Task: estimate the WC result for BaAgSn6 [P4/mmm].
Answer: volume of the conventional unit cell 240.1 Å³ and number of formula units Z 1

Task: estimate the r²SCAN+rVV10 result for SnGeTe₂ [No. 160].
Answer: volume of the unit cell (hexagonal axes) 354.5 Å³ and number of formula units Z 3

Task: estimate the PBE result for Ag2CdSiSe4 [Aem2].
Answer: unit-cell volume (32 atoms) 873.7 Å³

Task: estimate the PET-OMat-S (machine-learned potential) result for Sr₂TiVO₆ [No. 123].
Answer: unit cell volume 121.0 Å³, number of formula units Z 1 and volume per atom 12.10 Å³

Q: What does PBE+D3(BJ) give for Al₄Se₃S [No. 156] (remark: doubtful)?
A: The volume of the conventional unit cell is 190.4 Å³, the number of formula units Z is 1 and the volume per atom is 23.80 Å³.

Q: What does r2SCAN give for spinel MgAl₅O₇N [No. 160]?
A: The cell volume V (hexagonal axes) is 389.3 Å³ and the number of atoms in the cell is 42.

Task: estimate the PBE result for β-Ga2Se3 [Cc].
Answer: volume of the conventional unit cell (Z = 4) 523.8 Å³

Task: estimate the PBEsol result for BaIn₄GeSi₂ [No. 123].
Answer: unit cell volume 202.0 Å³ and number of atoms in the cell 8

Q: What does r2SCAN give for YPtP [No. 187]?
A: The unit cell volume is 57.11 Å³ and the number of atoms in the cell is 3.

Q: What does mBEEF give for NdPt2Ge2 [I4/mmm]?
A: The volume of the unit cell (Z = 2) is 190.3 Å³ and the volume per atom is 19.03 Å³.

Task: estimate the mBEEF result for GdSc₂ZnN [No. 123].
Answer: volume of the unit cell 94.53 Å³ and number of formula units Z 1

Task: estimate the MS0 result for Hf₄RhAg [No. 123].
Answer: cell volume (6 atoms) 114.8 Å³

Task: estimate the r²SCAN+D3(BJ) result for TiCl₂ [No. 42].
Answer: volume of the conventional unit cell 229.2 Å³ and number of formula units Z 4

Task: estimate the HSE06 result for CuCNSe [No. 36].
Answer: volume of the unit cell (16 atoms) 327.4 Å³

Task: estimate the r2SCAN result for zinc blende SiC.
Answer: unit-cell volume (Z = 4) 83.20 Å³

Task: estimate the PBEsol result for Ga [Cmcm].
Answer: unit cell volume (4 atoms) 71.74 Å³ and volume per atom 17.93 Å³

Q: What does r²SCAN+rVV10 give for Ca₉Sb₂Te₆ [No. 162]?
A: The unit-cell volume (17 atoms) is 584.3 Å³.

Q: What does r²SCAN+rVV10 give for Hf2ZrTe2S4 [P-3m1]?
A: The unit-cell volume is 224.1 Å³, the number of formula units Z is 1 and the volume per atom is 24.90 Å³.

Q: What does r²SCAN+D3(BJ) give for TaNb3Se8 [Imm2]?
A: The unit cell volume is 534.2 Å³ and the number of formula units Z is 2.

Q: What does r2SCAN give for B2 ScCu [No. 221]?
A: The cell volume (2 atoms) is 34.06 Å³.

Q: What does r2SCAN give for CsKIn₂Pb₂ [No. 99]?
A: The cell volume V is 231.2 Å³ and the number of formula units Z is 1.

Task: estimate the r2SCAN result for MnRhCu14 [Amm2].
Answer: volume of the conventional unit cell (32 atoms) 378.9 Å³

Q: What does HSE06 give for Li₂RaGeSe₄ [No. 121]?
A: The cell volume V is 427.9 Å³ and the number of atoms in the cell is 16.

Task: estimate the PET-MAD-S 1.6 (machine-learned potential) result for Fr4ZnAs2 [R-3m].
Answer: unit-cell volume (hexagonal axes, 21 atoms) 965.7 Å³

Q: What does PET-MAD-S 1.6 (machine-learned potential) give for Sc₅GaN₆ [No. 10]?
A: The volume of the conventional unit cell is 132.0 Å³ and the number of atoms in the cell is 12.

Q: What does HSE06 give for LaKSeTe [No. 160]?
A: The conventional cell volume (hexagonal axes, Z = 3) is 428.8 Å³ and the volume per atom is 35.73 Å³.

Q: What does PET-OMat-S+D3(BJ) (machine-learned potential) give for SrMg₂H₆ [No. 162]?
A: The volume of the conventional unit cell (Z = 1) is 113.8 Å³ and the volume per atom is 12.65 Å³.

Q: What does HSE06 give for NaCuMgSnS₄ [No. 7]?
A: The unit cell volume (16 atoms) is 374.7 Å³ and the volume per atom is 23.42 Å³.

Q: What does HISS give for YbNi2As2 [Fmmm]?
A: The cell volume V (Z = 4) is 316.3 Å³ and the volume per atom is 15.82 Å³.

Q: What does r2SCAN give for ThPd5Cu2 [I4/mmm]?
A: The volume of the unit cell (Z = 2) is 252.5 Å³ and the volume per atom is 15.78 Å³.

Q: What does SCAN give for InAlSb2 [P3m1]?
A: The unit cell volume is 127.6 Å³, the number of formula units Z is 1 and the volume per atom is 31.89 Å³.

Task: estimate the HSEsol result for SrAg₂ZrSe₄ [No. 23].
Answer: volume of the conventional unit cell (Z = 2) 419.0 Å³